Calculated properties

Crystal; Space group; Functional; Volume [Å³ per atom]
PdMoHf4; P4/mmm, no. 123; DFT (r2SCAN); 19.2